Calculated properties

| formula | symmetry | theory | total magnetic moment [μB/formula unit] |
|---|---|---|---|
| vanadium platinum phosphide VPt5P | No. 123 | r2SCAN | 2.08 |
| Ca3SnO | R-3m | HSE06 | 0.00 |
| zinc chromium oxide Zn2CrO4 | No. 74 | r2SCAN+U | 2.00 |
| SF6 | C2/m | r2SCAN+rVV10 | 0.00 |